RPBE run on xenotime ErPO4 (remark: the highest polar mode's) finished: TO phonon at Γ = 996 cm⁻¹